Simulation summary

Formula	Symmetry	Method	Shear modulus G [GPa]	E [GPa]
NiV2S4	C2/m	r2SCAN meta-GGA	55	135